DFT results

Compound & Space group & System & Theory & Remark & Surface energy σ [J m-2] \\
\hline
Pt2 Rh1 Sb1 & P4/mmm & (101) surface plane, terminated by half a layer of PtSb over PtRh & DFT (r2SCAN) & - & 1.15 \\
La3 O1 Zn1 & Cmcm & (150) surface plane & DFT (r2SCAN) & - & 0.86 \\
F6 Ge2 Pb1 & C2/m & (010) surface plane, 6.9 Å thick layer & DFT (r2SCAN) & doubtful: the cells may differ in a second way, such as a distortion that only some of them made, so their differences needn't come from the stated change & 0.02 \\
B2 Ru2 Si1 & I4/mmm & (103) surface plane & DFT (r2SCAN) & - & 2.21 \\